First-principles data

1. Cs2NaGaF6 (#164): DFT-r2SCAN crystallographic density Dx 4.11 g/cm^3, decomposition energy (negative if stable) 45 meV per atom, cohesive energy per atom 4.08 eV per atom